Calculated properties

Calculations on Mn7Nb3V2 (R3m) with r²SCAN yield a Fermi-level density of states of 0.83 per eV per atom.